Simulation summary

- rhombohedral GePb5C2 (R3m): DFT-r2SCAN volume of the conventional unit cell (hexagonal axes) 613.4 Å³, number of formula units Z 3, volume per atom 25.56 Å³
- rhombohedral La2TeI2 (R-3m): r2SCAN+D4 unit cell volume (hexagonal axes, 15 atoms) 589.1 Å³
- B2 RhIn: DFT-r2SCAN cell volume V 32.90 Å³, number of atoms in the cell 2
- tetragonal MoNa2OCl5 (I4mm): DFT-HSE06 cell volume V 528.3 Å³, number of formula units Z 2
- CdBeCrF4 (P4/n): r2SCAN+U unit-cell volume 240.8 Å³, number of formula units Z 2, volume per atom 17.20 Å³
- CaRhN (P42/mmc): MS-B86bl volume of the conventional unit cell 99.96 Å³, number of formula units Z 2
- beta-AlCo: DFT-PBEsol unit cell volume (Z = 1) 22.66 Å³
- rhombohedral Al3In2AsP4 (R3m): DFT-PBEsol unit-cell volume (hexagonal axes, 30 atoms) 684.5 Å³